{"formula": "CoPS", "sg": "P21/c", "xc": "r²SCAN+rVV10", "conventional cell volume [Å³]": 160.1, "number of atoms in the cell": 12}
{"formula": "rhombohedral Zn4Hg3Se3Te4", "sg": "R3m", "xc": "SevenNet-0 (machine-learned potential)", "cell volume (hexagonal axes, Z = 3) [Å³]": 1251}
{"formula": "monoclinic Ce3Tl3Se2STe3", "sg": "Cm", "xc": "DFT-HSE06", "cell volume V (Z = 2) [Å³]": 822.3, "volume per atom [Å³]": 34.26}
{"formula": "cubic MoRhCu4", "sg": "F-43m", "xc": "DFT (LDA)", "unit cell volume [Å³]": 285.5, "number of atoms in the cell": 24}